First-principles data

HSE06 predicts that AgCuHgSiS4 (space group #82) has a unit cell volume of 335.3 Å³ and a number of formula units Z of 2.